Crystal & Functional & Remark & Result \\
\hline
BaZrO₃(100)/hexagonal BN(0001) stack & r²SCAN+rVV10 & - & work of separation 0.48 J/m²; shortest distance across 2.86 Å; interface dipole 0.35 eV \\
Hf₂S(0001)/ScAs(100) stack & r²SCAN+rVV10 & - & work of separation 2.61 J/m²; shortest distance across 2.65 Å; contact potential 0.11 eV \\
interface between TiN(001) and Zr-terminated orthorhombic perovskite-type SrZrO₃(101) & r²SCAN+rVV10 & this method failed a lab check: a work of adhesion's change between two substrates & work of separation 2.42 J/m²; work of adhesion (at most twice the metal's surface energy) 2.42 J/m² \\
PtP₂(110)/Si(100) stack, lattice match 4 & r²SCAN+rVV10 & - & work of separation 2.47 J/m²; shortest distance across 2.23 Å; interface dipole 0.00511 eV \\
interface between Bi(0001) and rutile-type MgF₂(101) & r²SCAN+rVV10 & this method failed a lab check: a work of adhesion's change between two substrates & work of separation 0.22 J/m²; work of adhesion (at most twice the metal's surface energy) 0.22 J/m²; contact angle 107 degrees \\
RuSi(100)/SnSe₂(0001) stack & r²SCAN+rVV10 & - & work of separation 1.34 J/m²; shortest distance across 2.34 Å; interface dipole -0.74 eV \\
TaSi₂(0001)/SrPd₂(111) stack & r²SCAN+rVV10 & - & work of separation 2.53 J/m²; shortest distance across 2.40 Å; contact potential 1.36 eV \\
AlP(100)/Cu₂WS₄(001) stack & r²SCAN+rVV10 & - & work of separation 0.58 J/m²; shortest distance across 2.51 Å; interface dipole 1.15 eV \\
PtCoO₂(0001)/AlN(112̄0) stack & r²SCAN+rVV10 & this method failed a lab check: work of separation & work of separation 4.34 J/m² \\
ScAlN₂(110) [wurtzite (10-10)]/AlGaAs₂(100) [zincblende (110)] stack & r²SCAN+rVV10 & - & work of separation 1.26 J/m²; shortest distance across 1.88 Å; interface dipole -1.65 eV \\
KTbS₂(0001)/MgI₂(0001) stack & r²SCAN+rVV10 & - & work of separation 0.175 J/m²; shortest distance across 3.65 Å; interface dipole -0.387 eV \\
Ti₂O₃(011̄2)/AlInN₂(010) [wurtzite (10-10)] stack & r²SCAN+rVV10 & this method failed a lab check: work of separation & work of separation 1.92 J/m² \\